alpha-Sn (space group Fd-3m) was studied in GFN1-xTB (tight binding), where its unit cell volume (8 atoms) equals 275.5 Å³.
WMoSSe3 (space group P3m1) was studied in r2SCAN+D3(BJ), where its unit cell volume equals 118.8 Å³ and its number of formula units Z equals 1.
HfCu4Al8 (space group I4/mmm) was studied in r2SCAN meta-GGA, where its unit cell volume (26 atoms) equals 374.1 Å³.
Within DFT (PBEsol), HfPtCuIn (space group P4_222) is found to have a unit cell volume (16 atoms) of 275.6 Å³.
Within DFT (PBE), PbMgSeTe (space group R3m) is found to have a unit cell volume (hexagonal axes, Z = 3) of 337.9 Å³.
Ir3Fe4 (space group I4/mmm) was studied in r2SCAN meta-GGA (remark: doubtful), where its unit cell volume (14 atoms) equals 183.5 Å³.
Within DFT (PBEsol), BaSrIn4O8 (space group P-31m) is found to have a unit cell volume (14 atoms) of 243.6 Å³.
CoAlO(AsO4) (space group C2/c) was studied in HSE06 hybrid DFT, where its unit cell volume (32 atoms) equals 350.1 Å³.
LiBiO3 (space group R-3c) was studied in DFT (PBEsol), where its unit cell volume (hexagonal axes, Z = 6) equals 358.5 Å³ and its volume per atom equals 11.95 Å³.
Within PET-OMAD-S (machine-learned potential), ordered LaAl0.75Ga0.25 (space group C2/m) is found to have a unit cell volume of 399.8 Å³, a number of atoms in the cell of 16 and a volume per atom of 24.99 Å³.
ScTi3Cu2 (space group P4mm) was studied in r2SCAN meta-GGA, where its unit cell volume equals 97.26 Å³, its number of formula units Z equals 1 and its volume per atom equals 16.21 Å³.
Within CAM-B3LYP, Li5VO5 (space group C2/m) is found to have a unit cell volume of 188.5 Å³ and a number of formula units Z of 2.
Within DFT-LDA, cubic HfO2 is found to have a unit cell volume of 124.7 Å³ and a number of atoms in the cell of 12.
Sc4PtCd (space group F-43m) was studied in r2SCAN meta-GGA, where its unit cell volume equals 2106 Å³ and its number of atoms in the cell equals 96.
Within r2SCAN+rVV10, CsHg2NbMo2Te2Se4 (space group Cm) is found to have a unit cell volume (Z = 2) of 606.2 Å³.
Zr4C2TeSe (space group P-6m2) was studied in SevenNet-l3i5 (machine-learned potential), where its unit cell volume equals 140.4 Å³ and its number of formula units Z equals 1.
Sc8Si (space group I4/mmm) was studied in HSE12 (remark: doubtful: it relaxed to a cell whose proportions differ from the given one's by over 8%), where its unit cell volume equals 420.3 Å³ and its number of formula units Z equals 2.
Sn2SbAs (space group R-3m) was studied in DFT (PBEsol), where its unit cell volume (hexagonal axes, 12 atoms) equals 308.6 Å³.
SrCoN (space group Cmcm) was studied in r2SCAN+rVV10, where its unit cell volume (24 atoms) equals 425.0 Å³.
AlB2-type NbB2 (space group P6/mmm) was studied in SCAN, where its unit cell volume equals 27.94 Å³ and its number of formula units Z equals 1.
Ca3PbSe4 (space group P4/mmm) was studied in DFT (PBEsol), where its unit cell volume (Z = 1) equals 210.5 Å³.
Within HSE06 hybrid DFT, Ag2Cu4AsPS8 (space group Pm) is found to have a unit cell volume (16 atoms) of 308.9 Å³ and a volume per atom of 19.31 Å³.
Sb3AsTe2 (space group P-3m1) was studied in r2SCAN+D4, where its unit cell volume equals 1098 Å³ and its number of formula units Z equals 6.
Within MACE-MPA-0 (machine-learned potential), CaTlO6Br (space group P312) is found to have a unit cell volume (9 atoms) of 127.7 Å³ and a volume per atom of 14.19 Å³.
Within OFR2, CaYCuAg (space group F-43m) is found to have a unit cell volume (Z = 4) of 352.1 Å³.
Within r2SCAN meta-GGA, Eu2Mg4AgAu (space group Amm2) is found to have a unit cell volume (16 atoms) of 401.2 Å³.
Ga4PN3 (space group P-43m) was studied in DFT (PBEsol), where its unit cell volume (Z = 1) equals 106.6 Å³.
Within DFT (PBEsol), Ca4GaP (space group P4/mmm) is found to have a unit cell volume (6 atoms) of 173.2 Å³.
tetragonal CsO2 was studied in DFT (PBEsol), where its unit cell volume equals 134.2 Å³, its number of atoms in the cell equals 6 and its volume per atom equals 22.36 Å³.
Within PET-OMat-S (machine-learned potential), Ti2Fe4SnC (space group P4/mmm) is found to have a unit cell volume (8 atoms) of 95.11 Å³ and a volume per atom of 11.89 Å³.
Within rigid-ion Morse (force field), Sr2ZrSnO6 (space group Amm2) (remark: doubtful) is found to have a unit cell volume of 279.1 Å³, a number of formula units Z of 2 and a volume per atom of 13.95 Å³.
Heusler TmAu2In (space group Fm-3m) was studied in DFT (PBEsol), where its unit cell volume (16 atoms) equals 325.4 Å³.